Computed values

monoclinic C15H18ClF2NO (#5) / r2SCAN / r2SCAN band gap before spin-orbit correction: 4.09 eV
tetragonal FeSnSbO6 (#102) / HSE06 / magnitude of the largest Fe magnetic moment within atomic spheres: 4.10 μB
La2AgAl3Ge4 (P-4m2) / r2SCAN (remark: metallic, and in good metals electrons carry most of the heat) / K/μ: 3.42 / longitudinal wave velocity: 4.24 km s⁻¹ / vt: 1.95 km s⁻¹ / average speed of sound: 2.19 km s⁻¹ / TD: 236 K / minimum lattice contribution to the thermal conductivity: 0.59 W/mK
orthorhombic AuS2TaO7 (#63) / r²SCAN+D3(BJ) / conduction-band effective mass: 0.84 m_0
(1 1 0)-oriented orthorhombic CaCu2O3 surface (#59), terminated by half a layer of O over Cu, O and Ca, from the bulk band edges / HSE06 / surface electron affinity (EA): 3.19 eV
rhombohedral Ge6Si3C (#160), +2.4% biaxial strain in the (0001) plane / GFN1-xTB (tight binding) / density of states N(E) averaged over approximately EF ± 0.2 eV: 0.100 states/eV per atom
orthorhombic GeSi9 (#44) / MS-B86bl (remark: doubtful: it includes the strain energy of another functional's geometry) / formation enthalpy: 0.01 eV per atom
orthorhombic CuSi (#71) / r2SCAN / ρ × λ (worst axis): 13.1 ×10⁻¹⁶ Ω m²
tetragonal Sr2Au4Ga3Bi (#115) / r2SCAN / EFG tensor eigenvalue Vzz for Sr: 1.82 ×10²¹ V/m² / η of the EFG at Sr: 0.71 / magnitude of e²qQ/h at the Sr site: 13.4 MHz / highest NQR transition frequency for Sr: 2.15 MHz / EFG tensor eigenvalue Vzz for Bi: -25.0 ×10²¹ V/m² / η of the EFG at Bi: 0.00
trigonal Ti6Ta2Mo (#147) / r2SCAN / C11: 215 GPa / C12: 135 GPa / C13: 77.8 GPa / C33: 278 GPa / C44: 40.1 GPa / C14: -4.1 GPa
cubic Sc3InO (#221), +1% uniaxial strain along [111] / HSE06 / density of states N(E) averaged over approximately EF ± 0.2 eV: 0.506 states/eV per atom
hexagonal Mn3SbTe3 (#176) / r²SCAN+rVV10 / mean on-site force constant Φii of Mn: 81 N/m / mean on-site force constant Φii of Sb: 63 N/m / mean on-site force constant Φii of Te: 88 N/m